- Ca5UN5 (0 1 0) (#12): r2SCAN+rVV10 surface energy per unit area 0.86 J m-2
- KIn2ClBr2 (1 1 0) (#139), 9.6 Å thick film: PET-MAD-S 1.6 (machine-learned potential) surface energy per unit area 0.09 J m-2
- tetragonal BaNi2P4 (1 0 1), half a plane of Ba termination above NiP: DFT (r2SCAN) surface energy per unit area 0.88 J m-2
- BaGaIO6 (2-1-12) (#149): DFT (r2SCAN) surface energy per unit area 0.89 J m-2
- Gd2Au5Al10Si2 (1 0 1) (#139), Al termination above Au and Si: DFT (r2SCAN) surface energy per unit area 1.23 J m-2
- B1 scandium monoselenide (1 1 1), half a plane of Sc termination above Se: DFT (r2SCAN) surface energy per unit area 1.20 J m-2
- GaAl7O12 (10-11) (#148), 4 O termination above 4 Al: DFT (r2SCAN) surface energy per unit area 1.90 J m-2
- Fe8Co7Ni (P4/mmm), (113) surface: DFT (r2SCAN) surface energy per unit area 2.77 J m-2
- Ba4Ti3TaO12 (1 0 0) (#123): DFT (r2SCAN) surface energy per unit area 1.16 J m-2
- Ti3Ni4Zn (01-18) (#166): DFT (r2SCAN) surface energy per unit area 1.82 J m-2
- Cu2ZnSnTeSe3 (P1), (010) surface: r2SCAN+rVV10 surface energy per unit area 0.54 J m-2
- Ca3Ge2As4 (0 1 0) (#14), Ca2As2 termination above Ge: DFT (r2SCAN) surface energy per unit area 0.83 J m-2
- C-type GaP3O9 (Cc), (11-1) surface: DFT (r2SCAN) surface energy per unit area 1.11 J m-2
- Ta4MoMn (1 0 2) (#123), ISPIN = 1: DFT (r2SCAN) surface energy per unit area 2.98 J m-2
- W2Si3O12 (0 1 0) (#60): DFT (r2SCAN) surface energy per unit area 0.98 J m-2
- Sm3BCN4 (1 0 1) (#44): DFT (r2SCAN) surface energy per unit area 1.45 J m-2
- Zn16PSe15 (0 0 1) (#8): DFT (r2SCAN) surface energy per unit area 0.38 J m-2
- AcCoC2 (1 0 2) (#38), ISPIN = 1: DFT (r2SCAN) surface energy per unit area 1.12 J m-2
- B34O9S28 (0001) (#146): r2SCAN+rVV10 surface energy per unit area 0.14 J m-2
- CaRuO4 (Pbcn), (111) surface, ending in half a plane of O over O, half a plane of O and 2 O: DFT (r2SCAN) surface energy per unit area 0.48 J m-2
- Mg3ZnO4 (1 0 0) (#221): DFT (r2SCAN) surface energy per unit area 1.02 J m-2
- Sc3MgAu4 (1 1 0) (#229): r2SCAN+rVV10 surface energy per unit area 1.34 J m-2
- rubidium dihydrogen phosphite (1 0 0) (#14), H termination above HO, P (out of RbPO), half a plane of O, RbO (out of RbPO), H and O: DFT (r2SCAN) surface energy per unit area 0.28 J m-2
- ThOs2B2 (1 1 1) (#70), Th termination above B: DFT (r2SCAN) surface energy per unit area 1.99 J m-2
- Cu2ZnGeTe2S2 (1 0 0) (#5): DFT (r2SCAN) surface energy per unit area 0.37 J m-2
- BiAlTe (2 0 1) (#62): r2SCAN+rVV10 surface energy per unit area 0.56 J m-2
- LaGa6 (0 1 0) (#12): DFT (r2SCAN) surface energy per unit area 0.83 J m-2
- quadruple perovskite SrCu3Sn4O12 (3 1 0): DFT (r2SCAN) (remark: may be polar) surface energy per unit area 1.59 J m-2
- YbPb (P4/mmm), (100) surface, ending in half a plane of Pb over Yb: DFT (r2SCAN) surface energy per unit area 0.88 J m-2
- Hf5Sn3 (21-30) (#193): DFT (r2SCAN) surface energy per unit area 1.65 J m-2
- BaLa2ZnO5 (1 1 2) (#140): DFT (r2SCAN) (remark: may be polar) surface energy per unit area 1.35 J m-2
- C2H6B2F2 (1 1 0) (#2): r2SCAN+D4 surface energy per unit area 0.07 J m-2